- Pt3Sc2Si2 (space group Pbam, orthorhombic): r²SCAN unit cell volume 224.4 Å³, number of atoms in the cell 14, volume per atom 16.03 Å³
- TlNbOBr4 (space group C2): r2SCAN+rVV10 conventional cell volume 378.4 Å³, number of formula units Z 2, volume per atom 27.03 Å³
- Zr2SiGe3 (space group Amm2): r²SCAN unit cell volume (12 atoms) 212.4 Å³
- AlB2InN4 (space group I-4, tetragonal): vdW-DF3-opt2 unit cell volume 141.8 Å³, number of formula units Z 2